| Compound | Symmetry | Case | Functional | Surface ionization energy [eV] |
|---|---|---|---|---|
| MgCd3SSe3 | Cm | (010) surface, 10.6 Å film | r2SCAN+D3(BJ) | 6.2 |
| BiAs$_{3}$Se$_{6}$ | P2$_{1}$/m, monoclinic | (010) surface, 7.7 Å thick | HSE06 | 5.6 |